Simulation summary

When lutetium hafnate [C2/m] is calculated with r²SCAN, the static relative permittivity is 9.7.

When SrAuGe [P6_3/mmc] is calculated with r²SCAN, the bare intraband plasma frequency ħω_p is 4.53 eV, the lowest principal unscreened plasma frequency is 2.13 eV, the lowest plasmon energy is 3.18 eV, the transparency bandwidth above the plasmon resonance is 0.00 eV, the LSPR quality factor −ε′/ε″ (λ = 633 nm) is 0.46 and the α_s (opaque sample) is 48 %.